At the r2SCAN+rVV10 level, orthorhombic Zn2S3 [C2221] shows a ρ of 3.51 g/cm^3, an energy above the convex hull of competing phases of 71 meV/atom and a cohesive energy of 3.23 eV atom⁻¹.